Calculated properties

## Mg4H2O5 (P-3m1), sheet, 1 layer
PBE+D3(BJ) results
ΔE_f: -2.34 eV per atom

## CeTaC2 (Pmmn)
r2SCAN results
ΔE_f: -0.46 eV per atom

## orthorhombic Pb2Cl3F (Cmmm, #65)
HSE06 results
theoretical minimum direct energy gap: 4.75 eV
ρ_calc: 5.28 g/cc
decomposition energy (negative if stable): 56 meV per atom

## hexagonal WZrC2 (P-6m2, #187)
PBEsol results
lowest Γ-point phonon frequency excluding acoustic modes (imaginary reported as negative): 166.4 1/cm
basal-plane resistivity due to electron-phonon scattering at 300 K: 30.62 μΩ-cm
phonon-induced electrical resistivity in the c direction at 300 K: 15.85 μΩ-cm
electron-phonon coupling constant λ: 0.293
mean free path of electrons at 300 K: 13.20 nm

## trigonal Zn2HgCdS4 (P3m1, #156), 2/2 superlattice
PET-MAD-S 1.6+D3(BJ) (machine-learned potential) results
ΔE_f: -0.77 eV per atom

## hexagonal VSeS (P63mc, #186)
HSE06 results
theoretical E_gap: 0.61 eV

## monoclinic FeLi2F4 (C2, #5)
r2SCAN+U results
ΔE_f: -2.86 eV per atom

## monoclinic NbMgRbO4 (P21/m, #11)
r2SCAN+rVV10 results
ρ_calc: 4.13 g/cc
energy of cohesion: 5.73 eV per atom

## rhombohedral MnHg3O2F6 (R-3m, #166)
r2SCAN+U+rVV10 results
mean atomic volume: 13.8 Å³ per atom

## GaP, doped with 10^18.1 cm⁻³ Zn, grown at 1000 °C with anion share 0 and 10^−2 bar of hydrogen, annealed at 500 °C
VASP (PBEsol with hybrid band edges) results
log₁₀(p/cm⁻³): 17.98
thermal ionisation energy of the acceptor: 0.0451 eV
log10 of the compensating charge concentration in cm⁻³: 14.62
dopant supersaturation: -0.424 eV

## β-SeO2
r2SCAN+rVV10 results
net spin moment: 0.00 μB/atom

## CrSCl (P1)
PBE results
largest site-resolved magnetic moment: 2.75 μB
magnetisation μ_0M: 0.57 T
energy change from FM to the most stable non-FM ordering: 13 meV per magnetic atom

## orthorhombic LaCaLiSe3 (Imm2, #44)
HSE06 results
theoretical minimum direct energy gap: 3.01 eV

## monoclinic CdBiO2Br (C2/m, #12)
r2SCAN results
ρ_calc: 7.13 g/cc
energy of cohesion: 3.31 eV per atom

## HfTiC (F-43m)
rev-vdW-DF2 results
ΔE_f: -0.68 eV per atom

## rhombohedral ZrSiC2 (R3m, #160)
LDA results
electron effective mass: 0.48 m_e

## B1 MgS, neutral sulfur monovacancy (V_S), calculated in a cell of 32 atoms
WC results
theoretical maximum bandgap in the neighbourhood of the Fermi energy: 1.226 eV
theoretical energy gap between occupied and unoccupied states: 1.226 eV

## Li2CdSiO4 (P-42m)
r2SCAN results
rigidity modulus: 39 GPa
elastic modulus: 103 GPa

## tetragonal LiBSiO4 (I-4, #82)
PBEsol results
lowest Γ-point phonon frequency excluding acoustic modes (imaginary reported as negative): 259.8 1/cm
lattice thermal conductivity at 300 K, averaged over x, y and z: 24.96 W/(m·K)
κ_L perpendicular to c at 300 K: 25.28 W/(m·K)
c-axis phonon thermal conductivity κ_ph at T = 300 K: 24.33 W/(m·K)
isotropic average of the lattice thermal conductivity tensor at 300 K in the absence of isotopic disorder: 25.44 W/(m·K)

## orthorhombic Nb2SrBaO7 (Cmc21, #36)
r2SCAN results
theoretical minimum direct energy gap: 3.54 eV

## BaLi5 (P6/mmm)
MACE-MPA-0 (machine-learned potential) results
isotropic shear modulus μ (Hill approximation): 7.01 GPa
isotropic Young's modulus in the Voigt–Reuss–Hill (VRH) scheme: 17.49 GPa
c11: 19.87 GPa
c12: 7.32 GPa
c13: 7.59 GPa
c33: 19.54 GPa

## orthorhombic AlAuSe2 (Pmn21, #31), nanosheet, 2 layers thick
PBE+D3(BJ) results
cleavage energy E_cl: 0.43 J/m²

## orthorhombic Al3P2N (Cmc21, #36)
PBE results
remark: doubtful
electron effective mass: 0.37 m_e

## tetragonal OsO2 (P42/mnm, #136), at a pressure of 5 GPa
WC results
theoretical E_gap: 0.00 eV